Calculations on 1L-phosphorene/1L-ZrSeS with r2SCAN+rVV10 yield an interlayer binding energy per unit area of 16.1 meV/Å², an interlayer spacing of 3.38 angstrom and a potential step due to the interface dipole of -0.0920 eV.

With r2SCAN+rVV10, we obtain for 1L-ZrSe2/1L-GaSe an interlayer binding energy per unit area of 13.04 meV/Å², an interlayer spacing of 3.474 angstrom and a potential step due to the interface dipole of 0.117 eV.